Calculated properties

Compound & Space group & Functional & Unit-cell volume (hexagonal axes) [Å³] & Number of formula units Z \\
\hline
Ga$_{4}$AlSb$_{5}$ & R3m & optB88-vdW & 916.1 & 3 \\